Simulation summary

Formula  Space group  Method  Result
Zr$_2$CoPdCu$_2$In$_2$  P$\bar{4}$m2, no. 115  DFT-r2SCAN  energy above hull 9 meV/atom; cohesive energy 4.50 eV/atom; states at Fermi level 0.32 per eV per atom; unenhanced Sommerfeld coefficient 6.08 mJ/(mol K²); density 8.80 g/cm³
ScMg$_2$Ru  P4mm, no. 99  DFT-r2SCAN  energy above hull 56 meV/atom; cohesive energy 3.66 eV/atom; states at Fermi level 0.45 per eV per atom; unenhanced Sommerfeld coefficient 4.28 mJ/(mol K²); density 4.16 g/cm³
WPd$_3$Pt$_4$  I4/mmm, no. 139  DFT-r2SCAN  energy above hull 21 meV/atom; cohesive energy 5.55 eV/atom; states at Fermi level 0.62 per eV per atom; unenhanced Sommerfeld coefficient 11.76 mJ/(mol K²); density 17.59 g/cm³; formation energy with spin-orbit coupling -0.165 eV/atom
CaAgSn$_2$S$_4$  P2/m, no. 10  DFT-r2SCAN  energy above hull 96 meV/atom; cohesive energy 3.74 eV/atom; states at Fermi level 0.23 per eV per atom; unenhanced Sommerfeld coefficient 4.24 mJ/(mol K²); density 4.75 g/cm³; formation energy with spin-orbit coupling -0.819 eV/atom
K3Zn2F8  R-3m  DFT-r2SCAN  energy above hull 125 meV/atom; cohesive energy 3.50 eV/atom; states at Fermi level 0.83 per eV per atom; unenhanced Sommerfeld coefficient 25.3 mJ/(mol K²); density 3.17 g/cm³
ZrRuSi  P$\bar{6}$2m, no. 189  DFT-r2SCAN  energy above hull 10 meV/atom; cohesive energy 6.54 eV/atom; states at Fermi level 0.43 per eV per atom; unenhanced Sommerfeld coefficient 3.00 mJ/(mol K²); density 7.69 g/cm³
HfCuIn$_2$  P4/mmm, no. 123  DFT-r2SCAN  energy above hull 65 meV/atom; cohesive energy 3.92 eV/atom; states at Fermi level 0.31 per eV per atom; unenhanced Sommerfeld coefficient 2.96 mJ/(mol K²); density 10.28 g/cm³; formation energy with spin-orbit coupling -0.158 eV/atom
Ca$_6$PdAg$_5$  Cmmm, no. 65  DFT-r2SCAN  energy above hull 32 meV/atom; cohesive energy 2.92 eV/atom; states at Fermi level 0.72 per eV per atom; unenhanced Sommerfeld coefficient 20.4 mJ/(mol K²); density 5.02 g/cm³
La$_{12}$Ni$_5$Ga  Immm, no. 71  DFT-r2SCAN  energy above hull 8 meV/atom; cohesive energy 4.32 eV/atom; states at Fermi level 0.87 per eV per atom; unenhanced Sommerfeld coefficient 36.9 mJ/(mol K²); density 6.60 g/cm³
Sc$_6$SnSb$_2$Se$_3$  C2/m, no. 12  DFT-r2SCAN  energy above hull 46 meV/atom; cohesive energy 4.73 eV/atom; states at Fermi level 0.36 per eV per atom; unenhanced Sommerfeld coefficient 10.3 mJ/(mol K²); density 5.24 g/cm³; formation energy with spin-orbit coupling -1.384 eV/atom
Ru2NbAl  P4/mmm  DFT-r2SCAN  energy above hull 77 meV/atom; cohesive energy 6.33 eV/atom; states at Fermi level 0.13 per eV per atom; unenhanced Sommerfeld coefficient 1.28 mJ/(mol K²); density 9.20 g/cm³
Ba$_2$CeUSe$_6$  P2$_1$/c, no. 14  r2SCAN+rVV10  energy above hull 5 meV/atom; cohesive energy 5.12 eV/atom; states at Fermi level 0.61 per eV per atom; unenhanced Sommerfeld coefficient 14.3 mJ/(mol K²); density 5.88 g/cm³; formation energy with spin-orbit coupling -2.024 eV/atom
SrPt$_5$Ga$_2$  Immm, no. 71  DFT-r2SCAN  energy above hull 22 meV/atom; cohesive energy 5.23 eV/atom; states at Fermi level 0.31 per eV per atom; unenhanced Sommerfeld coefficient 5.84 mJ/(mol K²); density 14.06 g/cm³; formation energy with spin-orbit coupling -0.708 eV/atom
ScPd$_3$In$_2$  P4/mmm, no. 123  DFT-r2SCAN  energy above hull 64 meV/atom; cohesive energy 4.24 eV/atom; states at Fermi level 0.42 per eV per atom; unenhanced Sommerfeld coefficient 6.00 mJ/(mol K²); density 9.34 g/cm³
SrSb3Se6  P21/m  r2SCAN+rVV10  energy above hull 55 meV/atom; cohesive energy 3.31 eV/atom; states at Fermi level 0.30 per eV per atom; unenhanced Sommerfeld coefficient 7.1 mJ/(mol K²); density 5.49 g/cm³; formation energy with spin-orbit coupling -0.646 eV/atom
Mg2RhPt9  P4/mmm  DFT-r2SCAN  energy above hull 4 meV/atom; cohesive energy 5.43 eV/atom; states at Fermi level 0.87 per eV per atom; unenhanced Sommerfeld coefficient 24.5 mJ/(mol K²); density 17.48 g/cm³; formation energy with spin-orbit coupling -0.412 eV/atom
Pd$_8$Ga$_2$Sn  Immm, no. 71  DFT-r2SCAN  energy above hull 34 meV/atom; cohesive energy 4.30 eV/atom; states at Fermi level 0.32 per eV per atom; unenhanced Sommerfeld coefficient 8.2 mJ/(mol K²); density 10.78 g/cm³; formation energy with spin-orbit coupling -0.506 eV/atom
Ba$_2$YCr$_3$O$_8$  P4/mmm, no. 123  r2SCAN+U  energy above hull 80 meV/atom; states at Fermi level 0.12 per eV per atom; unenhanced Sommerfeld coefficient 3.9 mJ/(mol K²); density 6.08 g/cm³
Ti3NiRh2  P4/mmm  DFT-r2SCAN  energy above hull 50 meV/atom; cohesive energy 5.57 eV/atom; states at Fermi level 1.16 per eV per atom; unenhanced Sommerfeld coefficient 16.32 mJ/(mol K²); density 7.92 g/cm³
Nb7As4  C2/m  DFT-r2SCAN  energy above hull 8 meV/atom; cohesive energy 5.80 eV/atom; states at Fermi level 0.54 per eV per atom; unenhanced Sommerfeld coefficient 14.0 mJ/(mol K²); density 8.41 g/cm³
Nb$_3$Mn  Fm$\bar{3}$m, no. 225  DFT-r2SCAN  energy above hull 82 meV/atom; cohesive energy 5.56 eV/atom; states at Fermi level 0.98 per eV per atom; unenhanced Sommerfeld coefficient 9.24 mJ/(mol K²); density 8.29 g/cm³
TiSb$_2$  I4/mcm, no. 140  DFT-r2SCAN  energy above hull 0.0 meV/atom; cohesive energy 3.68 eV/atom; states at Fermi level 0.18 per eV per atom; unenhanced Sommerfeld coefficient 1.26 mJ/(mol K²); density 7.44 g/cm³; formation energy with spin-orbit coupling -0.414 eV/atom
Sr$_2$AgPtO$_6$  P2$_1$/c, no. 14  DFT-r2SCAN  energy above hull 80 meV/atom; cohesive energy 4.40 eV/atom; states at Fermi level 0.44 per eV per atom; unenhanced Sommerfeld coefficient 10.3 mJ/(mol K²); density 7.12 g/cm³; formation energy with spin-orbit coupling -1.503 eV/atom
Y$_3$Au$_2$Zn$_4$  C2/m, no. 12  DFT-r2SCAN  energy above hull 16 meV/atom; cohesive energy 3.42 eV/atom; states at Fermi level 0.62 per eV per atom; unenhanced Sommerfeld coefficient 13.23 mJ/(mol K²); density 8.37 g/cm³; formation energy with spin-orbit coupling -0.654 eV/atom
Pd$_3$Sb$_2$Se$_2$  C2/m, no. 12  DFT-r2SCAN  energy above hull 80 meV/atom; cohesive energy 3.56 eV/atom; states at Fermi level 0.28 per eV per atom; unenhanced Sommerfeld coefficient 4.62 mJ/(mol K²); density 8.06 g/cm³; formation energy with spin-orbit coupling -0.352 eV/atom
In4GaBi2  Cmmm  r2SCAN+rVV10  energy above hull 118 meV/atom; cohesive energy 2.58 eV/atom; states at Fermi level 0.44 per eV per atom; unenhanced Sommerfeld coefficient 7.21 mJ/(mol K²); density 8.13 g/cm³; formation energy with spin-orbit coupling 0.085 eV/atom
Sr3Au2Sn3  Cmcm  DFT-r2SCAN  energy above hull 33 meV/atom; cohesive energy 3.53 eV/atom; states at Fermi level 0.40 per eV per atom; unenhanced Sommerfeld coefficient 7.60 mJ/(mol K²); density 7.41 g/cm³; formation energy with spin-orbit coupling -0.786 eV/atom
Ba$_3$Ag$_2$N  C2/c, no. 15  DFT-r2SCAN  energy above hull 105 meV/atom; cohesive energy 3.11 eV/atom; states at Fermi level 0.45 per eV per atom; unenhanced Sommerfeld coefficient 6.42 mJ/(mol K²); density 5.21 g/cm³
V$_3$MoMn$_4$  Pmmm, no. 47  DFT-r2SCAN  energy above hull 71 meV/atom; cohesive energy 4.17 eV/atom; states at Fermi level 0.72 per eV per atom; unenhanced Sommerfeld coefficient 13.52 mJ/(mol K²); density 7.13 g/cm³
Ca4Rh7As6  Im-3m  DFT-r2SCAN  energy above hull 9 meV/atom; cohesive energy 4.66 eV/atom; states at Fermi level 0.38 per eV per atom; unenhanced Sommerfeld coefficient 15.1 mJ/(mol K²); density 7.61 g/cm³
monoclinic CePd2Al8  C2/m, #12  DFT-r2SCAN  energy above hull 0.0 meV/atom; cohesive energy 4.30 eV/atom; states at Fermi level 0.21 per eV per atom; unenhanced Sommerfeld coefficient 5.5 mJ/(mol K²); density 4.86 g/cm³
Y$_4$Ni$_3$Sn  Pmm2, no. 25  DFT-r2SCAN  energy above hull 96 meV/atom; cohesive energy 4.65 eV/atom; states at Fermi level 0.79 per eV per atom; unenhanced Sommerfeld coefficient 14.96 mJ/(mol K²); density 6.11 g/cm³; formation energy with spin-orbit coupling -0.443 eV/atom